Simulation summary

[DFT (r2SCAN)] magnesium germanium nitride (MgGeN₂) in I-42d: Kurtz–Perry effective second-harmonic generation coefficient dKP = 3.32 pm/V, maximum SHG coefficient d for parallel pump and harmonic polarizations = 4.53 pm/V, Miller's delta = 0.064 pm/V
[DFT (r2SCAN)] Be2TeSe in P-4m2: Kurtz–Perry effective second-harmonic generation coefficient dKP = 4.04 pm/V, maximum SHG coefficient d for parallel pump and harmonic polarizations = 5.52 pm/V, Miller's delta = 0.027 pm/V
[DFT (r2SCAN)] Li₂SrGeS₄ in I-42m: Kurtz–Perry effective second-harmonic generation coefficient dKP = 6.04 pm/V, maximum SHG coefficient d for parallel pump and harmonic polarizations = 8.26 pm/V, Miller's delta = 0.136 pm/V
[DFT (r2SCAN)] KLaSiSe4 in P21: Kurtz–Perry effective second-harmonic generation coefficient dKP = 3.03 pm/V, maximum SHG coefficient d for parallel pump and harmonic polarizations = 5.48 pm/V, Miller's delta = 0.045 pm/V
[DFT (r2SCAN)] Zn3In2O6 in R3m: Kurtz–Perry effective second-harmonic generation coefficient dKP = 5.31 pm/V, maximum SHG coefficient d for parallel pump and harmonic polarizations = 12.0 pm/V, Miller's delta = 0.129 pm/V
[DFT (r2SCAN)] beta-berlinite (aluminum orthophosphate): Kurtz–Perry effective second-harmonic generation coefficient dKP = 0.00 pm/V, maximum SHG coefficient d for parallel pump and harmonic polarizations = 0.00 pm/V
[DFT (r2SCAN)] Ga₃AlP₄ in I-42m: Kurtz–Perry effective second-harmonic generation coefficient dKP = 28.9 pm/V, maximum SHG coefficient d for parallel pump and harmonic polarizations = 39.5 pm/V, Miller's delta = 0.061 pm/V
[DFT (r2SCAN)] Hf3ZrO8 in I-42m: Kurtz–Perry effective second-harmonic generation coefficient dKP = 0.41 pm/V, maximum SHG coefficient d for parallel pump and harmonic polarizations = 0.57 pm/V, Miller's delta = 0.007 pm/V